DFT results

- Ga6AlN6Sb (space group R3m): PET-MAD-S 1.6 (machine-learned potential) formation enthalpy -0.64 eV/atom
- RbTaTeO6 (space group #74): r²SCAN formation enthalpy -2.15 eV/atom
- C13H19N3O5 (space group P21): r2SCAN+rVV10 formation enthalpy -0.39 eV/atom
- In4GaSb3As2 (space group #160): HSE formation enthalpy -0.26 eV/atom
- RhVO4 (space group #63): r2SCAN+U formation enthalpy -1.78 eV/atom
- CaPb2F6 (space group #71): r2SCAN+rVV10 formation enthalpy -3.14 eV/atom
- Cd5HgS3Te3 (space group #8): PET-MAD-S 1.6 (machine-learned potential) formation enthalpy -0.59 eV/atom
- Ni2AuInSb (space group P3m1): HSE (remark: doubtful: it includes the strain energy of another functional's geometry) formation enthalpy -0.23 eV/atom